First-principles data

At the r2SCAN level, Mn2GaGe2N5 [C222, #21] shows a total magnetic moment of 0.00 μB/formula unit.

At the r2SCAN level, Na3VO2F4 [Pc, #7] shows a total magnetic moment of 0.00 μB/formula unit.

According to r2SCAN, HfTi2Cr3Ge3 [Pnma, #62] has a total magnetic moment of 0.00 μB/formula unit.

According to r2SCAN, CdNpF6 [Fm-3m, #225] has a total magnetic moment of 0.00 μB/formula unit.